When a vacant O site in Mg3V2O8 (space group No. 166) (site multiplicity 18, Wyckoff letter h, frac. coords 0.15 0.85 0.58) is calculated with r2SCAN with HSE06 band edges (remark: further charges may be stable), the transition level ε(+/0) measured from the VBM is 3.71 eV and the transition level ε(+/0) measured down from the CBM is 1.27 eV.
We ran PBEsol on Mo2CrNiN (space group No. 123) (in the Mo2CrPtN lattice) and found that its magnetization M is 0.12 Bohr magnetons per atom.
When layered Na2Fe(PO4)F is calculated with r2SCAN+U shifted to the HSE06 gap, the threshold energy for direct absorption of 1 per micrometer is 3.84 eV, the computed absorption onset energy minus bandgap is 0.16 eV, the threshold energy for direct absorption of 10 per micrometer is 7.24 eV, the linear absorption coefficient (direct transitions, 589 nm) is 0.00 per μm and the theoretical maximum power conversion efficiency of a 0.5 μm thick solar cell from direct absorption is 0.2 %.
We ran r2SCAN on TiFeIrAl (space group No. 216) and found that its electron occupation of the 3p subshell per aluminum atom is 2.5 and its VBM-referenced center of mass of the occupied Al 3p partial DOS is -3.84 eV.
We ran r2SCAN+rVV10 on the Re(0001)/Mg-terminated KMgF3(001) (cubic perovskite type) interface (remark: this method failed a lab check: a work of adhesion's change between two substrates) and found that its work of interfacial separation per unit area is 0.58 J/m², its Wad (capped at 2γ_metal) is 0.58 J/m² and its wetting angle is 145 °.
When N incorporated on the C sublattice in 8H-SiC (2b site (1/3, 2/3, 0.84)) is calculated with DD-RSH-CAM (remark: further charges may be stable), the transition level ε(+/0) measured from the VBM is 2.83 eV and the transition level ε(+/0) measured down from the CBM is 0.05 eV. In the lab, SiC (4H, P63mc) shows a defect level below the conduction band of 0.054 eV (for N, donor, hexagonal site). In the lab, SiC (α (hexagonal), P63mc) shows a defect level below the conduction band of 0.15 eV (for N, donor, extrapolated to zero impurity concentration, assuming m*=0.6 and g=1, Hall effect and conductivity).
We ran r2SCAN + spin-orbit coupling on VCo8 (space group No. 139) and found that its spin magnetization is 1.37 T.
We ran r2SCAN+rVV10 on the TiN(100)/Ba2HfS4(001) interface (remark: this method failed a lab check: work of separation) and found that its interface separation energy is 0.679 J/m².
We ran r2SCAN on Nb3O7F (space group No. 65) and found that its average Bader charge of Nb is 2.94 e, its average Bader charge of O is -1.16 e and its average Bader charge of F is -0.72 e.
We ran r2SCAN on YNbRu2 (space group Fm-3m) and found that its bare plasma frequency ωpl is 2.63 eV, its rms Fermi velocity ⟨v_F²⟩^(1/2) is 5.29 ×10⁵ m/s and its ρ0 × λ is 38.9 ×10⁻¹⁶ Ω m².
When a neutral Au vacancy in Au2HfAl (space group Fm-3m) (Au-rich) is calculated with r2SCAN, the ΔEf without atomic relaxation is 1.26 eV.
We ran r2SCAN+SOC on HfTiSe2Te2 (space group No. 156) (remark: doubtful: it includes the strain energy of another functional's geometry) and found that its enthalpy of formation is -1.15 eV per atom.
When Li on Hg's site in HgCd3Se4 (space group Pmn21) (in the growth that favours it most) is calculated with r2SCAN+rVV10 with HSE06 band edges, the formation energy with the Fermi level at midgap is 0.33 eV.
When interstitial Te in PtTeSe4 (space group No. 12) (at the allowed chemical potentials that minimize its formation energy) is calculated with r2SCAN+rVV10 with HSE06 band edges (remark: further charges may be stable), the formation energy with the Fermi level at midgap is 1.77 eV.
When a neutral vacant Ti site in Ti3Zn2N (space group No. 213) (24-atom simulation cell, with respect to the elemental phases) is calculated with MS0 (remark: doubtful: it includes the strain energy of another functional's geometry), the E_f is 2.53 eV.
When C6H18Cl2N6Pt (space group No. 14) is calculated with HSE06, the computed minimum vertical gap between the valence and conduction bands is 4.33 eV, the computed energy gap including spin-orbit interaction is 4.25 eV and the computed direct gap Eg,dir with spin-orbit coupling included is 4.29 eV.
When Tl(0001) on Pb-ended PbTiO3(100) (tetragonal perovskite structure) is calculated with r2SCAN+rVV10 (remark: this method failed a lab check: a work of adhesion's change between two substrates), the work of interfacial separation per unit area is 0.50 J/m², the Wad (capped at 2γ_metal) is 0.50 J/m² and the wetting angle is 86 °.
We ran r2SCAN+rVV10 on PdPtSb6 (space group No. 12) and found that its average Bader charge of Pd is -0.50 e, its average Bader charge of Pt is -0.88 e and its average Bader charge of Sb is 0.23 e.
We ran rVV10 on S incorporated on the Cl sublattice in NbCl2BrI (space group No. 71) (1 out of 12) and found that its computed maximum bandgap in the neighbourhood of the Fermi energy is 0.562 eV and its computed HOMO-LUMO gap is 0.562 eV.
When YMgCuAg (space group No. 216) is calculated with r2SCAN, the enthalpy of formation is -0.21 eV per atom.
When LiCaPuF8 (space group No. 5) is calculated with r2SCAN, the Pu magnetic moment is 2.69 μ_B.
When Rh5Ge7 (space group No. 107) is calculated with r2SCAN, the mean Bader basin volume V_Bader of Rh is 17.0 Å³ and the mean Bader basin volume V_Bader of Ge is 15.6 Å³.
We ran r2SCAN on TiVGa2 (space group P4/mmm) and found that its resistivity × MFP, worst axis is 17.6 ×10⁻¹⁶ Ω m².
We ran r2SCAN on Sr3Pd8Ag (space group No. 160) and found that its resistivity × MFP, worst axis is 23.0 ×10⁻¹⁶ Ω m².